First-principles data

β-YF3-type SmF$_{3}$, holes
functional: HSE06
remark: The holes are so heavy that they may hop rather than move in bands, which the calculation assumes
Seebeck coefficient (1e+18 cm⁻³ doping, 300 K): 831 μV/K
Seebeck coefficient (1e+19 cm⁻³ doping, 300 K): 632 μV/K
Seebeck coefficient (1e+20 cm⁻³ doping, 300 K): 434 μV/K
Seebeck coefficient (1e+21 cm⁻³ doping, 300 K): 240 μV/K